At the r2SCAN with HSE06's shift level, Ga19Se81 glass (remark: a learned potential made the glass) shows an index of refraction (n) for 1550 nm light of 2.673.
At the r2SCAN+rVV10 level, Ni2P2Se3S3 in P1 shows an effective hole mass for density of states calculations of 4.2 m_e, a VB effective density of states at 300 K of 2.2e+20 per cm³ and a spacing between the uppermost valence band and the next one of like spin of 0.07 eV.